compound & space group & functional & volume of the unit cell (Z = 1) [Å³] & volume per atom [Å³] \\
\hline
NiAg3 & Pm-3m & EAM (force field) & 63.44 & 15.86 \\